First-principles data

## Mo2NiB2 (space group Immm)
isotropic Eliashberg theory in r²SCAN results
T$_c$ (iso. Eliashberg, r2SCAN, incl. any SOC correction): 0.0 K

## Ba$_3$In$_2$O$_6$ (space group No. 139), $\mathrm{v_{In}}$, under the most favorable growth conditions for the defect
r²SCAN with HSE06 band edges results
ΔE$_f$(q = +1) with the Fermi energy at the VBM: 2.81 eV
ΔE$_f$(q = 0) with the Fermi energy at the VBM: 3.61 eV
ΔE$_f$(q = -2) with the Fermi energy at the VBM: 5.39 eV
ΔE$_f$(q = -3) with the Fermi energy at the VBM: 6.76 eV

## S$_8$TiW$_2$ (space group No. 164)
MS0 results
orientationally averaged effective hole mass (harmonic average): 0.757 m0

## Ge$_2$Ir$_3$Y (space group No. 191)
r²SCAN results
volume-normalised absorption cross-section of a small spherical particle in water over 400–700 nm: 20 μm²/μm³
volume-normalised absorption cross-section of a small spherical particle in water over 700–1350 nm: 2.8 μm²/μm³